| crystal | space group | theory | remark | result |
|---|---|---|---|---|
| BaCa2Mg | No. 139 | DFT (r2SCAN) | - | unsigned quadrupole coupling constant (QCC) of Mg 1.21 MHz; highest Mg NQR frequency 0.363 MHz |
| Zr5Ge2Te2 | No. 64 | DFT (r2SCAN) | - | mass per unit volume 7.38 g cm⁻³; E_hull (compound itself excluded from the hull) 31 meV atom⁻¹; cohesive energy of the solid 5.46 eV per atom; electronic density of states at the Fermi level N(EF) 0.39 per eV per atom |
| BiAlCl6 | No. 148 | hybrid DFT (HSE06) | - | calculated bandgap 4.20 eV |
| Rb2SmHoSe4 | No. 10 | hybrid DFT (HSE06) | 4f levels left out | calculated bandgap 2.66 eV |